DFT results

compound	space group	case	functional	result
Sc3In3Ga2N8	P2/m	+1.2% biaxial strain in the (010) plane	PET-OMat-S+D3(BJ) (machine-learned potential)	volume 11.6 Å³/atom
orthorhombic LaCu₁₀In	Pmmm	-	vdW-DF-C09	density of states within about 0.4 eV of the Fermi level 0.405 states/eV per atom